- TiSnSSe₃ (Cm, #8): rev-vdW-DF2 E_f -0.7 eV/atom
- CuCr2O6 (P-1): r²SCAN+U E_f -1.5 eV/atom
- KAgS (Cmcm): r²SCAN+rVV10 E_f -0.7 eV/atom
- Ru₂PdAl₃ (P4/mmm, #123): r²SCAN E_f -0.8 eV/atom
- Cd3AsI2Br (Pm): r²SCAN+rVV10 E_f -0.6 eV/atom
- RaCaOsO6 (P312): r²SCAN E_f -2.0 eV/atom
- C₁₅H₁₆O₂ (P2₁, #4): r²SCAN+rVV10 E_f -0.1 eV/atom
- PrPm₃Sm₂N₆ (C2/m, #12): r²SCAN E_f -1.7 eV/atom
- PbCoHBP₂O₉ (P1̄, #2): r²SCAN+U E_f -2.2 eV/atom
- La2Zn4GaSi3 (P-4m2): r²SCAN E_f -0.5 eV/atom
- VMo₄ (C2/m, #12): MACE-MPA-0 (machine-learned potential) E_f -0.1 eV/atom
- Ni₂Ru₃Rh₆ (P1̄, #2): r²SCAN E_f 0.1 eV/atom
- ScPd₄Zn₅ (P4/mmm, #123): r²SCAN E_f -0.5 eV/atom
- SrCd2Sb2 (P-3m1): vdW-DF2 E_f -0.5 eV/atom
- YAgAs2 (Pnma): r²SCAN E_f -0.9 eV/atom
- BaSrScSbO₆ (R3, #146): LDA (remark: doubtful: it includes the strain energy of another functional's geometry) E_f -3.1 eV/atom
- Ru₂PtAl₃ (P4/mmm, #123): SevenNet-l3i5 (machine-learned potential) E_f -0.9 eV/atom
- WC-type ZrTe: r²SCAN E_f -1.0 eV/atom
- Zr₃Sn₂S₃Se₇ (P3m1, #156): MS0 (remark: doubtful: it includes the strain energy of another functional's geometry) E_f -1.1 eV/atom
- La18Ni12O41 (Cm): r²SCAN+U E_f -2.8 eV/atom
- Al₅N₂P₃ (Imm2, #44): r²SCAN E_f -0.9 eV/atom
- Sr₂Cu₂O₅ (P2/c, #13): r²SCANh E_f -1.7 eV/atom
- B2 NiMn: r²SCAN E_f -0.3 eV/atom
- Na3As-type Na₃Sb: optB88-vdW E_f -0.5 eV/atom; vs lab value: formation enthalpy = -200 kJ/mol
- VMnP (Pnma, #62): r²SCAN E_f -0.8 eV/atom
- AgInSeS (P3m1, #156), 3 + 3 superlattice: r²SCAN E_f -0.5 eV/atom
- Cm (Fm3̄m, #225): r²SCAN E_f 0.0 eV/atom
- Rh₃F₄ (P1, #1): r²SCAN E_f -1.3 eV/atom
- Li₂Ga₂SiS₆ (Cc, #9): MACE-MPA-0+D3(BJ) (machine-learned potential) E_f -1.0 eV/atom
- Fe₄Ni₂Pt (P4/mmm, #123): r²SCAN E_f -0.1 eV/atom
- Cu₃Al (R3̄m, #166): HSE06 E_f 0.0 eV/atom; vs lab value: Cu3Al (phase not stated): formation enthalpy = -16.8 kcal/mol (298 K)
- Cu₃GaTe₄ (I4̄2m, #121): HSE06 E_f -0.2 eV/atom